First-principles data

Mg2ZnBN3 in P63/mmc; r²SCAN; unit cell volume: 169.1 Å³; number of formula units Z: 2; volume per atom: 12.08 Å³
Ge6H22N2O6P2 in No. 14; r2SCAN+D3(BJ); unit cell volume: 938.2 Å³; number of formula units Z: 2